Computed values

Crystal, Space group, Theory, Formation energy [eV/atom]
Zr₂Sb, "I4/mmm, no. 139", r²SCAN, -0.7